Task: estimate the r²SCAN result for Cu10Ge3 (space group No. 176).
Answer: energy above hull 55 meV/atom, cohesive energy 3.84 eV/atom, states at Fermi level 0.21 per eV per atom, unenhanced Sommerfeld coefficient 6.5 mJ/(mol K²) and density 8.70 g/cm³

Q: What does r²SCAN give for calcium digermanide (CaGe2) (space group No. 164)?
A: The energy above hull is 0.0 meV/atom, the cohesive energy is 3.84 eV/atom, the states at Fermi level is 0.13 per eV per atom, the unenhanced Sommerfeld coefficient is 0.90 mJ/(mol K²) and the density is 4.34 g/cm³.

Q: What does r²SCAN give for Sc3RhSi3 (space group No. 62)?
A: The energy above hull is 0.0 meV/atom, the cohesive energy is 5.52 eV/atom, the states at Fermi level is 0.44 per eV per atom, the unenhanced Sommerfeld coefficient is 7.21 mJ/(mol K²) and the density is 4.47 g/cm³.

Task: estimate the r²SCAN result for Sc5Ni2Ir (space group I4/mcm).
Answer: energy above hull 17 meV/atom, cohesive energy 5.14 eV/atom, states at Fermi level 0.93 per eV per atom, unenhanced Sommerfeld coefficient 17.60 mJ/(mol K²), density 6.00 g/cm³ and formation energy with spin-orbit coupling -0.567 eV/atom

Q: What does r2SCAN+rVV10 give for Y4GeTe3 (space group I4/mmm)?
A: The energy above hull is 35 meV/atom, the cohesive energy is 5.13 eV/atom, the states at Fermi level is 0.37 per eV per atom, the unenhanced Sommerfeld coefficient is 7.04 mJ/(mol K²), the density is 5.98 g/cm³ and the formation energy with spin-orbit coupling is -1.502 eV/atom.

Q: What does r²SCAN give for Fe3Pd4Cu (space group No. 139)?
A: The energy above hull is 18 meV/atom, the cohesive energy is 4.41 eV/atom, the states at Fermi level is 0.59 per eV per atom, the unenhanced Sommerfeld coefficient is 11.20 mJ/(mol K²) and the density is 10 g/cm³.

Q: What does r2SCAN+rVV10 give for ordered SnTe0.75S0.25 (space group No. 166)?
A: The energy above hull is 38 meV/atom, the cohesive energy is 3.36 eV/atom, the states at Fermi level is 0.005 per eV per atom, the unenhanced Sommerfeld coefficient is 0.022 mJ/(mol K²), the density is 6.24 g/cm³ and the formation energy with spin-orbit coupling is -0.293 eV/atom.

Q: What does r²SCAN give for NiAlGe (space group No. 129)?
A: The energy above hull is 113 meV/atom, the cohesive energy is 4.38 eV/atom, the states at Fermi level is 0.33 per eV per atom, the unenhanced Sommerfeld coefficient is 2.31 mJ/(mol K²) and the density is 6.14 g/cm³.